According to r2SCAN+rVV10, Pnma LaScO3(100) on Pm-3m FeCo(110) (remark: an idealized interface; this method failed its lab check) has an inverse interfacial capacitance density in the static limit of 0.2 m²/F and a static EOT adder with relaxed ions of 0.1 Å.